C21H14O5 [P-1] was studied in r²SCAN+rVV10, where its electron band mass equals 3.20 m₀.
Within GGA-PBEsol, ZnTe [P6422] is found to have an electron band mass of 0.05 m₀. When ZnTe (cubic (Td), F-43m) is measured, the electron mass is 0.12 m_e (single crystal).
Within GGA-PBEsol, Cd2Mg4S5Se [P3m1] ([11-20], [0001] shear strain component = +4.5%) is found to have an electron band mass of 0.21 m₀.
Within r²SCAN+rVV10, Rb3La3USe8 [R-3m] is found to have an electron band mass of 20.00 m₀.
PdPtSe2O6 [P-1] (under uniaxial strain of -1% in the [001] direction) was studied in rSCAN, where its electron band mass equals 1.52 m₀.
ZnInAlSeS3 [P1] was studied in GGA-PBEsol, where its electron band mass equals 0.21 m₀.
La2TiO5 [Cmcm] was studied in HSE, where its electron band mass equals 1.56 m₀.
CsSbTe2 [R3m] was studied in HSE, where its electron band mass equals 0.16 m₀.
Within AM05, La4Se5S [Pm] is found to have an electron band mass of 0.53 m₀.
C3Cl3N3 [C2/c] (external pressure of 4 GPa) was studied in r²SCAN+D4, where its electron band mass equals 2.23 m₀.
SrFeRhO6 [P312] was studied in r²SCAN+U, where its electron band mass equals 13.00 m₀.
Within r²SCAN, Cd2HgZn2S5 [R3m] is found to have an electron band mass of 0.14 m₀.
KRbBr2F2 [Cmmm] (1 + 1 superlattice) was studied in r²SCAN, where its electron band mass equals 1.28 m₀.
Within HSE12s, Li2CdSiTe4 [I-42m] (remark: doubtful) is found to have an electron band mass of 0.26 m₀.
C7H12ClNO6 [P-1] was studied in r²SCAN+rVV10, where its electron band mass equals 4.20 m₀.
RbKZnTe [F-43m] was studied in optB88-vdW, where its electron band mass equals 0.38 m₀.
SrCaSmBiO6 [P-1] was studied in r²SCAN, where its electron band mass equals 0.64 m₀.
CaHoCuS3 [Cmcm] was studied in r²SCAN, where its electron band mass equals 0.71 m₀.
Within r²SCAN+rVV10, C12H19NNiSi [P-1] is found to have an electron band mass of 11.00 m₀.
C7H4BClF3KO [P21/c] was studied in r²SCAN+rVV10, where its electron band mass equals 19.00 m₀.
C12H9N3O2S [P-1] was studied in r²SCAN+rVV10, where its electron band mass equals 4.30 m₀.
Within r²SCAN, BaNbO2N [P4mm] is found to have an electron band mass of 0.58 m₀.
CaMg2Sb2 [P-3m1] (ε_biax = +3% in the (0001) plane) was studied in DFT-LDA, where its electron band mass equals 0.29 m₀.
Within r²SCAN+U, La2NiO4 [P42/ncm] is found to have an electron band mass of 0.85 m₀.
CsRbCu2ZrSe4 [P2] was studied in r²SCAN+rVV10, where its electron band mass equals 0.66 m₀.
Within r²SCAN+rVV10, C6H8Cl3NO [P21/c] is found to have an electron band mass of 3.40 m₀.
CFN [Imm2] (external pressure of 3 GPa) was studied in mTASK, where its electron band mass equals 0.90 m₀.
Within GGA-PBEsol, Mg3Al2Se6 [R3] is found to have an electron band mass of 0.22 m₀.
Within HSE06+D3, C5H5N3S [P-1] is found to have an electron band mass of 2.03 m₀.
InGa3TeSe3 [Cm] was studied in HISS, where its electron band mass equals 0.16 m₀.
Within r²SCAN, Ag2Sc2SnS6 [C2/m] is found to have an electron band mass of 0.81 m₀.
Within r²SCAN+rVV10, ZnCl6 [P-1] is found to have an electron band mass of 0.85 m₀.